Formula & Space group & Method & States at the Fermi level per eV per atom of its element (La 5d) & States at the Fermi level per eV per atom of its element (La 4f) & States at the Fermi level per eV per atom of its element (In 5s) & States at the Fermi level per eV per atom of its element (In 5p) & States at the Fermi level per eV per atom of its element (Te 5s) & States at the Fermi level per eV per atom of its element (Te 5p) \\
\hline
orthorhombic La$_{5}$In$_{2}$Te$_{2}$ & Cmce, No. 64 & r2SCAN+rVV10 & 1.02 & 0.084 & 0.010 & 0.20 & 0.008 & 0.055 \\